DFT results

- BaSrW2O8 (I-4): GGA-PBEsol unit-cell volume 370.5 Å³, number of atoms in the cell 24, volume per atom 15.44 Å³
- Ti₃Ir₃Al₂ (No. 123): r²SCAN unit-cell volume (Z = 1) 119.0 Å³
- CaGaAlS₄ (No. 63): PET-MAD-S 1.6 (machine-learned potential) unit-cell volume (28 atoms) 638.5 Å³, volume per atom 22.80 Å³
- LiLuMgSe₃ (No. 160): r2SCAN+rVV10 unit-cell volume (hexagonal axes, 18 atoms) 444.6 Å³, volume per atom 24.70 Å³
- MgTi₃Zn₂Ga₁₀ (No. 123): r²SCAN unit-cell volume 247.8 Å³, number of formula units Z 1
- BeHg3TeS3 (R3m): GGA-PBEsol unit-cell volume (hexagonal axes, 24 atoms) 577.2 Å³
- Ag₂HgSiS₂Se₂ (No. 5): GGA-PBEsol unit-cell volume (16 atoms) 370.9 Å³
- ScZrCoPt (No. 216): r²SCAN unit-cell volume (16 atoms) 277.8 Å³
- KLiSO₄ (No. 173): r2SCAN0 unit-cell volume (14 atoms) 193.9 Å³, volume per atom 13.85 Å³
- LaW2As5 (P21): r2SCAN+rVV10 unit-cell volume 680.0 Å³, number of formula units Z 4, volume per atom 21.25 Å³
- YPt (No. 194): GGA-PBEsol unit-cell volume 91.48 Å³, number of formula units Z 2
- ScNbSn₄ (No. 22): revPBE unit-cell volume (Z = 4) 551.3 Å³
- FeTiAsSe2 (P63/mmc): r2SCAN+rVV10 unit-cell volume (Z = 2) 194.8 Å³, volume per atom 19.48 Å³
- Pt₃Cu₂ (No. 83): MEAM (force field) unit-cell volume 139.2 Å³, number of formula units Z 2
- Ni2SiO4 (Fd-3m): GGA-PBEsol unit-cell volume (Z = 8) 516.8 Å³, volume per atom 9.229 Å³
- L12 Pd₃Au (No. 221): GGA-PBEsol unit-cell volume 60.46 Å³, number of formula units Z 1
- CuCl (No. 141): GGA-PBEsol unit-cell volume 323.4 Å³, number of formula units Z 8, volume per atom 20.21 Å³
- SrCaLu2O5 (Cmcm): r²SCAN unit-cell volume 508.7 Å³, number of formula units Z 4, volume per atom 14.13 Å³
- RbBe₂RhF₈ (No. 166): r²SCAN unit-cell volume (hexagonal axes) 546.8 Å³, number of atoms in the cell 36
- Nb5Mo4Co (P4/mmm): GGA-PBEsol unit-cell volume 158.5 Å³, number of atoms in the cell 10, volume per atom 15.85 Å³
- GaAl₅N₅Sb (No. 146): PET-OMAD-S (machine-learned potential) unit-cell volume (hexagonal axes, Z = 3) 463.6 Å³
- BaSr₅O₆ (No. 12): r²SCAN unit-cell volume 428.4 Å³, number of formula units Z 2
- V₆MoGe (No. 200): GGA-PBEsol unit-cell volume 107.6 Å³, number of atoms in the cell 8
- Pd2In3Bi (Fmm2): PET-OMat-S (machine-learned potential) unit-cell volume (Z = 4) 532.1 Å³, volume per atom 22.17 Å³